Calculated properties

| formula | space group | theory | result |
|---|---|---|---|
| LuYO3 | P21/m, No. 11 | DFT-PBEsol | cell volume V 158.4 Å³; number of atoms in the cell 10; volume per atom 15.84 Å³ |
| ilmenite-type CuVO3 | R-3 | r2SCAN+rVV10 | cell volume V (hexagonal axes, Z = 6) 292.5 Å³ |